Calculated properties

Crystal, Space group, Method, Result
Li2MgPb, Fm-3m, DFT (PBEsol), resistivity ρ at 300 K 18.2 μΩ cm
BaPb2F6, "I4/mmm, no. 139", HSE06 hybrid DFT, calculated bandgap 5.39 eV
CoPtNiAl3, "P4mm, no. 99", SevenNet-l3i5 (machine-learned potential), bulk modulus B_0 181 GPa
NaLiS, "P-62m, no. 189", r2SCAN meta-GGA, crystal density 2.00 g/cm³; formation energy with respect to competing phases 42 meV/atom; energy of cohesion 3.23 eV atom⁻¹